Calculated properties

Task: estimate the r²SCAN+SOC result for NiAs-type BaO (P63/mmc).
Answer: conventional cell volume 82.14 Å³ and number of formula units Z 2

Task: estimate the DFT-PBEsol result for ordered Hg₀.₅Cd₀.₅Se₀.₅Te₀.₅ (P4̄m2, no. 115).
Answer: conventional cell volume (8 atoms) 251.6 Å³

Task: estimate the HISS result for AgCuIn2S4 (I-42m).
Answer: conventional cell volume (16 atoms) 363.4 Å³

Q: What does r²SCAN+rVV10 give for TcCsO₄ (Pbcn, no. 60)?
A: The conventional cell volume (Z = 4) is 489.1 Å³ and the volume per atom is 20.38 Å³.

Task: estimate the DFT-r2SCAN result for In2Mo6Se7 (R3).
Answer: conventional cell volume (hexagonal axes) 958.0 Å³ and number of atoms in the cell 45

Task: estimate the SevenNet-l3i5 (machine-learned potential) result for Cd2Zn3O5 (Imm2).
Answer: conventional cell volume 281.4 Å³ and number of atoms in the cell 20

Q: What does PET-OMat-S (machine-learned potential) give for NiCu2Li (P4/mmm)?
A: The conventional cell volume is 45.68 Å³ and the number of formula units Z is 1.

Q: What does DFT-HSE06 give for Ge2N2O (Cmc21)?
A: The conventional cell volume is 277.4 Å³ and the number of atoms in the cell is 20.

Task: estimate the DFT-r2SCAN result for Nb₂Hf₂Ge₂C₃ (P3̄m1, no. 164).
Answer: conventional cell volume (9 atoms) 125.8 Å³ and volume per atom 13.98 Å³

Q: What does HSE06+D3 give for C₂H₆Zn (P2₁/c, no. 14) (remark: doubtful: two programs disagree under rVV10)?
A: The conventional cell volume is 179.3 Å³, the number of formula units Z is 2 and the volume per atom is 9.963 Å³.

Q: What does DFT-r2SCAN give for NiLuSi₃ (Cmmm, no. 65)?
A: The conventional cell volume is 312.4 Å³, the number of atoms in the cell is 20 and the volume per atom is 15.62 Å³.

Task: estimate the PBE+D3(BJ) result for BiSbS₃ (C2/m, no. 12).
Answer: conventional cell volume 479.8 Å³, number of formula units Z 4 and volume per atom 23.99 Å³